{"compound": "BaCaPb₂Cl₈", "space_group": "Pmmm", "method": "r2SCAN+rVV10", "Ca–Cl nearest-neighbor distance [Å]": 2.87, "Pb–Cl nearest-neighbor distance [Å]": 2.97, "Ba–Cl nearest-neighbor distance [Å]": 3.09}
{"compound": "CaPd₂Ge₂", "space_group": "P4/nmm", "method": "r²SCAN", "Pd–Ge nearest-neighbor distance [Å]": 2.47, "Ca–Pd nearest-neighbor distance [Å]": 3.24}
{"compound": "Li₂Pd₂Cd₂InSn", "space_group": "P4̄m2", "method": "r²SCAN", "Pd–Cd nearest-neighbor distance [Å]": 2.81, "Pd–Sn nearest-neighbor distance [Å]": 2.81, "Li–Cd nearest-neighbor distance [Å]": 2.82, "Li–In nearest-neighbor distance [Å]": 2.82}
{"compound": "MnAl2O4", "space_group": "Imma", "method": "r2SCAN+U", "Al–O nearest-neighbor distance [Å]": 1.78, "Mn–O nearest-neighbor distance [Å]": 2.10}
{"compound": "V₃Ir₃Pt₂", "space_group": "Immm", "method": "r²SCAN", "V–Ir nearest-neighbor distance [Å]": 2.65, "NN Pt–Pt separation [Å]": 2.68}
{"compound": "La6IrAu2", "space_group": "P21/c", "method": "r²SCAN", "La–Ir nearest-neighbor distance [Å]": 2.80, "La–Au nearest-neighbor distance [Å]": 3.08}
{"compound": "Mg₂HfNbN₄", "space_group": "P2/m", "method": "r²SCAN", "Nb–N nearest-neighbor distance [Å]": 2.15, "Hf–N nearest-neighbor distance [Å]": 2.19, "Mg–N nearest-neighbor distance [Å]": 2.22}
{"compound": "CaSeO₄ (calcium selenate)", "space_group": "P6₄22", "method": "r²SCAN", "Se–O nearest-neighbor distance [Å]": 1.64, "Ca–O nearest-neighbor distance [Å]": 2.38}
{"compound": "Zr₂NiAu₃Al₂", "space_group": "P3m1", "method": "r²SCAN", "Ni–Al nearest-neighbor distance [Å]": 2.54, "Au–Al nearest-neighbor distance [Å]": 2.64, "Zr–Ni nearest-neighbor distance [Å]": 2.70, "Zr–Au nearest-neighbor distance [Å]": 2.73}
{"compound": "ScAg₂", "space_group": "I4/mmm", "method": "r²SCAN", "NN Ag–Ag separation [Å]": 2.91, "Sc–Ag nearest-neighbor distance [Å]": 2.91}
{"compound": "SrTeO₃ (strontium tellurite)", "space_group": "Pnma", "method": "r²SCAN", "Te–O nearest-neighbor distance [Å]": 1.87, "Sr–O nearest-neighbor distance [Å]": 2.50}
{"compound": "AmCm₃Zr₄O₁₄", "space_group": "R3̄m", "method": "r²SCAN", "Zr–O nearest-neighbor distance [Å]": 2.09, "Am–O nearest-neighbor distance [Å]": 2.30, "minimum Cm–O interatomic distance [Å]": 2.31}
{"compound": "HfRuIrZn", "space_group": "F4̄3m", "method": "r²SCAN", "Hf–Ir nearest-neighbor distance [Å]": 2.71, "Hf–Ru nearest-neighbor distance [Å]": 2.71, "Ru–Zn nearest-neighbor distance [Å]": 2.71}
{"compound": "MgHf₄Se₈", "space_group": "C2/m", "method": "r²SCAN", "Hf–Se nearest-neighbor distance [Å]": 2.63, "Mg–Se nearest-neighbor distance [Å]": 2.71}
{"compound": "Ba₄O₃", "space_group": "P4̄3m", "method": "r2SCAN+rVV10", "Ba–O nearest-neighbor distance [Å]": 2.56}
{"compound": "Ba6Sr2Au", "space_group": "Fm-3m", "method": "r²SCAN", "Ba–Au nearest-neighbor distance [Å]": 3.23, "Ba–Sr nearest-neighbor distance [Å]": 4.57}